1. In3Al2P2As3 (space group R3m): GGA-PBEsol hole effective mass (harmonic mean over directions) 0.124 mₑ, arithmetic mean of the Voigt and Reuss shear moduli 32.88 GPa, VRH Young's modulus 84.59 GPa, C11 116.0 GPa, C12 43.85 GPa
2. CdSiS3 (space group R-3): rVV10 hole effective mass (harmonic mean over directions) 0.674 mₑ, arithmetic mean of the Voigt and Reuss shear moduli 18.35 GPa, VRH Young's modulus 50.79 GPa, C11 143.6 GPa, C12 70.48 GPa